First-principles data

r²SCAN+rVV10 gives a Pnma Sb₂S₃(100)/R3̄m Ba₂NF(101̄4) junction a work of separation per unit area of 0.75 J/m2, a shortest distance across the interface of 1.96 Å and an interface dipole barrier of 1.89 eV. r²SCAN+rVV10 gives an I4̄ Ti₃Ge(101)/P6₃/mmc K₃P(101̄0) junction (remark: this method failed a lab check: work of separation) a work of separation per unit area of 1.34 J/m2. r²SCAN+rVV10 predicts that P4/nmm BiOBr(001) on Fm-3m LiF(100) has a work of separation per unit area of 0.224 J/m2, a shortest distance across the interface of 2.98 Å and an interface dipole barrier of 0.325 eV. r²SCAN+rVV10 predicts that an I4/mmm MoSi₂(001)/I4₁/a BaWO₄(001) junction (remark: this method failed a lab check: work of separation) has a work of separation per unit area of 0.95 J/m2.